RuMoCaP2 in I-4m2; r²SCAN; V_zz(P) 5.48 ×10²¹ V/m²; quadrupole asymmetry parameter for phosphorus 0.87
CuCaO2 in Cmcm, at T = 600 K; r²SCAN; median mean free path (MFP) of heat-conducting phonons 7.8 nm; median speed of heat-carrying phonons 3.8 km s⁻¹; κ-weighted median phonon relaxation time 2.0 ps
Y4GaI5 in C2/m; r2SCAN+rVV10; plasma frequency ω_p 2.15 eV; rms Fermi velocity ⟨v_F²⟩^(1/2) 3.59 ×10⁵ m/s; ρλ 41.0 ×10⁻¹⁶ Ω m²; minimum plasma frequency 1.07 eV; maximum Drude plasma frequency 3.24 eV; product of bulk resistivity and mean free path (ρ_0λ) along the optimal axis 19.2 ×10⁻¹⁶ Ω m²
BiIn5Au2Ni2 in P3m1; HSE (remark: doubtful: it relaxed to a cell whose proportions differ from the given one's by over 8%); near-Fermi-level density of states (DOS, window half-width ≈ 0.2 eV) 0.356 states/eV per atom
VBaRbSe4 in P21/m; r2SCAN+rVV10; b-axis electron effective mass 1.4 m0; effective mass of electrons at an angle of 4° to the crystallographic a axis 4.0 m0; electron effective mass m_e* at 4° from the (001) normal 4.4 m0
EuCeN2 in R-3m; r²SCAN; Re(ε) at 633 nm 9.3; Im(ε) at 633 nm 6.0
Co4Y2Ba6O15 in P2/c; r2SCAN+U; electron effective mass along a 8.9 m0
Li3Fe2O6 in C2/m; r2SCAN+U; Fe 3d partial density of states at the Fermi level per eV per Fe atom 0.086; O 2p partial density of states at the Fermi level per eV per O atom 0.066
Nb2TaTi8 in C2/m; r²SCAN; average net Bader charge per Ti atom 0.58 e; average net Bader charge per Ta atom -1.96 e; average net Bader charge per Nb atom -1.35 e
Ag4CdSi2S7 in Cc, Si vacancy, site 4a at 0.14 0.19 0.72; r2SCAN with HSE06 band edges; donor level (+/0) above E_v 0.47 eV; donor level (+/0) below E_c 1.91 eV
Fe(110) covered by Pt(111); r2SCAN+rVV10; work of separation W_sep 5.27 J/m^2; minimum interfacial distance 2.37 angstrom; work function of Pt minus that of Fe 0.781 eV
CuRh8 in I4/mmm, at 12 GPa; r²SCAN; calculated electronic band gap 0.00 eV